Calculations on a V(S)^× center in CsAgNpS3 (#63) (4c position, (x, y, z) = (0, 0.95, 0.25), sulfur-rich environment) with r²SCAN+rVV10 yield a unrelaxed formation energy of 3.19 eV and a change of net moment of 2 μB.
Calculations on a neutral Ta vacancy in Ag2Ta4O11 (R-3c) (site 6b at 0 0 0, Ta-rich) with r²SCAN yield a unrelaxed formation energy of 19.50 eV.
Calculations on a neutral P vacancy in pyrite-type SiP2 (Pa-3) (P-rich) with r²SCAN yield a unrelaxed formation energy of 2.47 eV.
With r²SCAN, we obtain for a V(Ba)^× center in BaAu3In3 (#59) (Ba-rich growth conditions) a unrelaxed formation energy of 3.62 eV.
Calculations on a V(Ti)^× center in Ti3Sn (#63) (Wyckoff position 8g (0.24, 0.93, 0.25), Ti-rich limit) with r²SCAN yield a unrelaxed formation energy of 1.78 eV and a change of net moment of 3.2 μB.
Calculations on a V(Al)^× center in Mn3Al5 (#139) (2b position, fractional coordinates (0, 0, 0.5), aluminum-rich conditions) with r²SCAN yield a unrelaxed formation energy of 1.36 eV and a change of net moment of 1.2 μB.
With r²SCAN, we obtain for a v(V)^× center in V3Ni20B6 (#225) (4a site (0, 0, 0), V-rich conditions) a unrelaxed formation energy of 2.24 eV.
With r²SCAN+rVV10, we obtain for a V(Bi)^× center in Bi4GeTe7 (#164) (2d (1/3, 2/3, z) with z = 0.15, Bi-rich chemical potentials) a unrelaxed formation energy of 2.68 eV.
With r²SCAN, we obtain for a neutral Ir vacancy in LaIrSi3 (I4mm) (Ir-rich) a unrelaxed formation energy of 4.19 eV and a change of net moment of 0.0 μB.
With r²SCAN, we obtain for a V(Zn)^× center in Zn4P6ON12 (#217) (Zn-rich growth conditions) a unrelaxed formation energy of 6.30 eV and a change of net moment of 2 μB.
With r²SCAN+rVV10, we obtain for a V(Se)^× center in HgCd4Se5 (#160) (3a site (0, 0, 0.65), Se-rich conditions) a unrelaxed formation energy of 2.42 eV and a change of net moment of 0.0 μB.
Calculations on a neutral Ge vacancy in NbMnGe (P-62m) (site 1a at 0 0 0, Ge-rich) with r²SCAN yield a unrelaxed formation energy of 3.45 eV and a change of net moment of 1.5 μB.